DFT results

According to r2SCAN with HSE06 band edges, Cr substituting for Hf in Hf3GeO8 in P-43m has a transition level ε(+/0) measured from the VBM of 1.71 eV, a transition level ε(+/0) measured down from the CBM of 4.40 eV, a transition level ε(0/-) measured from the VBM of 2.25 eV, a transition level ε(0/-) measured down from the CBM of 3.86 eV, a transition level ε(-/2-) measured from the VBM of 4.42 eV and a transition level ε(-/2-) measured down from the CBM of 1.69 eV.

At the DFT (r2SCAN) level, La2CoPt3As4 in P-4m2 shows a total DOS at the Fermi energy calculated with SOC of 0.23 per eV per atom.

According to DFT (r2SCAN), BaRh2In in P63/mmc has an In 5p orbital occupancy per atom of 2.2 and a band center ε_5p − EF of occupied In states of -2.61 eV.

According to r2SCAN + SOC, p-type transport in KSb2 in C2/m (remark: The undoped crystal's own electrons and holes change the coefficient by 10 μV/K or more up to 10¹⁹ per cm³ at 600 K and up to 10²⁰ at 900 K, and the second set's often at heavier doping and lower temperature too. Those values, of which some even have their sign reversed, hang on the gap, and on giving electrons and holes the same relaxation time. r2SCAN usually makes a gap too narrow. HSE06 gives these bands a gap of 0.64 eV) has an absolute Seebeck coefficient S(T = 600 K) at doping level N = 1e+18 cm⁻³ of 70 μV K⁻¹, an absolute Seebeck coefficient S(T = 600 K) at doping level N = 1e+19 cm⁻³ of 448 μV K⁻¹, an absolute Seebeck coefficient S(T = 600 K) at doping level N = 1e+20 cm⁻³ of 273 μV K⁻¹ and an absolute Seebeck coefficient S(T = 600 K) at doping level N = 1e+21 cm⁻³ of 80 μV K⁻¹.

At the DFT (r2SCAN) level, RbKCuF6 in P312 shows an average partial charge on rubidium by Bader partitioning of 0.94 e, an average partial charge on potassium by Bader partitioning of 0.90 e, an average partial charge on copper by Bader partitioning of 1.84 e and an average partial charge on fluorine by Bader partitioning of -0.61 e.

At the PET-MAD-S 1.6 (machine-learned potential) level, TlSbF6 in R-3m (started as C2/m) shows a volume per atom of 16.9 Å³/atom.

At the DFT-PBEsol level, CsScMnBr6(11-20) surface in P312 (thickness t = 6.8 Å) shows a surface formation energy of 0.12 J/m2.

According to DFT (LDA), Sc6AsN5 in P31m ((0001) plane strained biaxially by +0.5%) (remark: doubtful: it relaxed to a cell whose proportions differ from the given one's by over 8%) has an energy difference ΔE with respect to the unstrained lattice of 0.099 meV atom⁻¹ and a mean in-plane normal stress in the tension-positive convention of 0.242 GPa.